compound; symmetry; theory; result
VBO4; I-4; r²SCAN+U; unit cell volume (12 atoms) 167.3 Å³
InSb2S4I; C2/m; r²SCAN+rVV10; "unit cell volume (Z = 2) 407.5 Å³; volume per atom 25.47 Å³"